r2SCAN predicts that Zn3Au9La (No. 12) has a hull distance of 0.0 meV atom⁻¹, a cohesive energy of 3.39 eV atom⁻¹, an electronic DOS g(E_F) of 0.33 per eV per atom, a γ_bare of 10.0 mJ/(mol K²), a crystallographic density D_x of 14.83 g/cc and an E_form (SOC) of -0.379 eV atom⁻¹.
r2SCAN+rVV10 gives Ag2MnAlTe4 (I-4) a hull distance of 51 meV atom⁻¹, a cohesive energy of 3.26 eV atom⁻¹, an electronic DOS g(E_F) of 0.39 per eV per atom, a γ_bare of 7.28 mJ/(mol K²), a crystallographic density D_x of 5.53 g/cc and an E_form (SOC) of -0.306 eV atom⁻¹.
r2SCAN+U gives TiO (No. 1) a hull distance of 96 meV atom⁻¹, an electronic DOS g(E_F) of 0.04 per eV per atom, a γ_bare of 0.18 mJ/(mol K²) and a crystallographic density D_x of 4.97 g/cc. As measured, TiO (phase not stated) has a density of 4.88 g/cm³.
r2SCAN predicts that ZrNb2 (I4/mmm) has a hull distance of 55 meV atom⁻¹, a cohesive energy of 6.13 eV atom⁻¹, an electronic DOS g(E_F) of 1.36 per eV per atom, a γ_bare of 9.63 mJ/(mol K²) and a crystallographic density D_x of 7.77 g/cc.
r2SCAN gives Zn6Pd5Ca3 (No. 59) a hull distance of 37 meV atom⁻¹, a cohesive energy of 3.13 eV atom⁻¹, an electronic DOS g(E_F) of 0.39 per eV per atom, a γ_bare of 12.7 mJ/(mol K²) and a crystallographic density D_x of 6.88 g/cc.
r2SCAN predicts that AuPd4La2Ge3 (No. 115) has a hull distance of 42 meV atom⁻¹, a cohesive energy of 4.75 eV atom⁻¹, an electronic DOS g(E_F) of 0.58 per eV per atom, a γ_bare of 13.6 mJ/(mol K²), a crystallographic density D_x of 9.33 g/cc and an E_form (SOC) of -0.815 eV atom⁻¹.
r2SCAN gives Mn3Rh4Zn (Pmmm) a hull distance of 3 meV atom⁻¹, a cohesive energy of 4.55 eV atom⁻¹, an electronic DOS g(E_F) of 0.76 per eV per atom, a γ_bare of 14.40 mJ/(mol K²) and a crystallographic density D_x of 9.70 g/cc.
r2SCAN gives ScLa5 (No. 189) a hull distance of 48 meV atom⁻¹, a cohesive energy of 3.90 eV atom⁻¹, an electronic DOS g(E_F) of 1.83 per eV per atom, a γ_bare of 25.80 mJ/(mol K²) and a crystallographic density D_x of 5.74 g/cc.
r2SCAN+rVV10 gives TiCe2Rb2Se6 (No. 12) a hull distance of 80 meV atom⁻¹, a cohesive energy of 4.60 eV atom⁻¹, an electronic DOS g(E_F) of 0.73 per eV per atom, a γ_bare of 19.0 mJ/(mol K²) and a crystallographic density D_x of 4.55 g/cc.
r2SCAN gives Sn2GaSr8 (No. 12) a hull distance of 56 meV atom⁻¹, a cohesive energy of 2.60 eV atom⁻¹, an electronic DOS g(E_F) of 0.38 per eV per atom, a γ_bare of 9.9 mJ/(mol K²), a crystallographic density D_x of 3.81 g/cc and an E_form (SOC) of -0.449 eV atom⁻¹.
r2SCAN predicts that VScSi (No. 129) has a hull distance of 2 meV atom⁻¹, a cohesive energy of 5.14 eV atom⁻¹, an electronic DOS g(E_F) of 0.50 per eV per atom, a γ_bare of 3.54 mJ/(mol K²) and a crystallographic density D_x of 4.14 g/cc.
r2SCAN predicts that Au2Ca4Ba (No. 11) has a hull distance of 60 meV atom⁻¹, a cohesive energy of 2.96 eV atom⁻¹, an electronic DOS g(E_F) of 0.87 per eV per atom, a γ_bare of 14.35 mJ/(mol K²), a crystallographic density D_x of 4.84 g/cc and an E_form (SOC) of -0.511 eV atom⁻¹.
r2SCAN gives La5Cu2Al (I4/mcm) a hull distance of 41 meV atom⁻¹, a cohesive energy of 4.05 eV atom⁻¹, an electronic DOS g(E_F) of 1.07 per eV per atom, a γ_bare of 20.16 mJ/(mol K²) and a crystallographic density D_x of 6.17 g/cc.
r2SCAN predicts that Zn2Ir2Co2TaZr (No. 115) has a hull distance of 38 meV atom⁻¹, a cohesive energy of 5.52 eV atom⁻¹, an electronic DOS g(E_F) of 0.28 per eV per atom, a γ_bare of 5.20 mJ/(mol K²), a crystallographic density D_x of 12.94 g/cc and an E_form (SOC) of -0.477 eV atom⁻¹.
r2SCAN gives PtPdNb14 (No. 65) a hull distance of 38 meV atom⁻¹, a cohesive energy of 6.38 eV atom⁻¹, an electronic DOS g(E_F) of 0.91 per eV per atom, a γ_bare of 34.2 mJ/(mol K²), a crystallographic density D_x of 9.46 g/cc and an E_form (SOC) of -0.142 eV atom⁻¹.
r2SCAN predicts that CaLaIrPd (F-43m) has a hull distance of 97 meV atom⁻¹, a cohesive energy of 4.95 eV atom⁻¹, an electronic DOS g(E_F) of 0.21 per eV per atom, a γ_bare of 1.96 mJ/(mol K²), a crystallographic density D_x of 8.99 g/cc and an E_form (SOC) of -0.618 eV atom⁻¹.
r2SCAN+rVV10 gives PuCaTe2 (No. 164) a hull distance of 0.0 meV atom⁻¹, a cohesive energy of 4.42 eV atom⁻¹, an electronic DOS g(E_F) of 0.32 per eV per atom, a γ_bare of 3.04 mJ/(mol K²), a crystallographic density D_x of 7.06 g/cc and an E_form (SOC) of -1.636 eV atom⁻¹.
r2SCAN gives In2AuPd2 (No. 36) a hull distance of 30 meV atom⁻¹, a cohesive energy of 3.73 eV atom⁻¹, an electronic DOS g(E_F) of 0.32 per eV per atom, a γ_bare of 3.75 mJ/(mol K²), a crystallographic density D_x of 11.75 g/cc and an E_form (SOC) of -0.449 eV atom⁻¹.
r2SCAN gives Ni4Ti5P4 (No. 87) a hull distance of 3 meV atom⁻¹, a cohesive energy of 5.36 eV atom⁻¹, an electronic DOS g(E_F) of 0.74 per eV per atom, a γ_bare of 22.8 mJ/(mol K²) and a crystallographic density D_x of 6.01 g/cc.
r2SCAN predicts that ZnCu6Ti (No. 12) has a hull distance of 18 meV atom⁻¹, a cohesive energy of 3.77 eV atom⁻¹, an electronic DOS g(E_F) of 0.34 per eV per atom, a γ_bare of 6.48 mJ/(mol K²) and a crystallographic density D_x of 8.37 g/cc.
r2SCAN gives InVTiC (No. 186) a hull distance of 4 meV atom⁻¹, a cohesive energy of 5.45 eV atom⁻¹, an electronic DOS g(E_F) of 0.49 per eV per atom, a γ_bare of 4.60 mJ/(mol K²) and a crystallographic density D_x of 6.63 g/cc.
r2SCAN predicts that GaY6Se2S3 (No. 12) has a hull distance of 10 meV atom⁻¹, a cohesive energy of 5.42 eV atom⁻¹, an electronic DOS g(E_F) of 0.34 per eV per atom, a γ_bare of 9.7 mJ/(mol K²) and a crystallographic density D_x of 5.17 g/cc.
r2SCAN gives In5PtCo4 (No. 123) a hull distance of 237 meV atom⁻¹, a cohesive energy of 3.61 eV atom⁻¹, an electronic DOS g(E_F) of 0.44 per eV per atom, a γ_bare of 10.4 mJ/(mol K²), a crystallographic density D_x of 10.57 g/cc and an E_form (SOC) of 0.055 eV atom⁻¹.
r2SCAN predicts that La3SnSi (Cmmm) has a hull distance of 57 meV atom⁻¹, a cohesive energy of 4.70 eV atom⁻¹, an electronic DOS g(E_F) of 0.69 per eV per atom, a γ_bare of 8.15 mJ/(mol K²), a crystallographic density D_x of 5.99 g/cc and an E_form (SOC) of -0.758 eV atom⁻¹.
r2SCAN gives AlAu4Mg2Ca (No. 166) a hull distance of 79 meV atom⁻¹, a cohesive energy of 3.45 eV atom⁻¹, an electronic DOS g(E_F) of 0.34 per eV per atom, a γ_bare of 6.32 mJ/(mol K²), a crystallographic density D_x of 9.77 g/cc and an E_form (SOC) of -0.611 eV atom⁻¹.
r2SCAN predicts that Ga4PdRh2La (No. 166) has a hull distance of 80 meV atom⁻¹, a cohesive energy of 4.51 eV atom⁻¹, an electronic DOS g(E_F) of 0.43 per eV per atom, a γ_bare of 8.16 mJ/(mol K²) and a crystallographic density D_x of 8.62 g/cc.
r2SCAN+rVV10 predicts that Ti2TlTe4 (No. 12) has a hull distance of 21 meV atom⁻¹, a cohesive energy of 3.89 eV atom⁻¹, an electronic DOS g(E_F) of 0.53 per eV per atom, a γ_bare of 8.82 mJ/(mol K²), a crystallographic density D_x of 6.17 g/cc and an E_form (SOC) of -0.700 eV atom⁻¹.
r2SCAN gives IrCa3Si3 (No. 63) a hull distance of 50 meV atom⁻¹, a cohesive energy of 4.61 eV atom⁻¹, an electronic DOS g(E_F) of 0.43 per eV per atom, a γ_bare of 7.00 mJ/(mol K²), a crystallographic density D_x of 4.52 g/cc and an E_form (SOC) of -0.691 eV atom⁻¹.
r2SCAN gives Pt5Pd5Sr2 (No. 47) a hull distance of 0.0 meV atom⁻¹, a cohesive energy of 4.91 eV atom⁻¹, an electronic DOS g(E_F) of 0.65 per eV per atom, a γ_bare of 18.2 mJ/(mol K²), a crystallographic density D_x of 12.57 g/cc and an E_form (SOC) of -0.523 eV atom⁻¹.
r2SCAN gives Sn3PtLa2 (No. 8) a hull distance of 70 meV atom⁻¹, a cohesive energy of 4.77 eV atom⁻¹, an electronic DOS g(E_F) of 0.36 per eV per atom, a γ_bare of 5.10 mJ/(mol K²), a crystallographic density D_x of 8.62 g/cc and an E_form (SOC) of -0.879 eV atom⁻¹.
r2SCAN predicts that ZnInAl (P21/m) has a hull distance of 73 meV atom⁻¹, a cohesive energy of 2.42 eV atom⁻¹, an electronic DOS g(E_F) of 0.31 per eV per atom, a γ_bare of 2.19 mJ/(mol K²) and a crystallographic density D_x of 5.74 g/cc.
r2SCAN gives SnGa4Mg2 (No. 2) a hull distance of 111 meV atom⁻¹, a cohesive energy of 2.60 eV atom⁻¹, an electronic DOS g(E_F) of 0.28 per eV per atom, a γ_bare of 4.69 mJ/(mol K²), a crystallographic density D_x of 5.15 g/cc and an E_form (SOC) of -0.021 eV atom⁻¹.